Simulation summary

TASK gives Na2PbGeTeSe3 (Cm) a theoretical band gap of 2.09 eV.
hybrid DFT (HSE06) predicts that Rb2Pt3Te4 (Fmmm) has a theoretical band gap of 1.39 eV.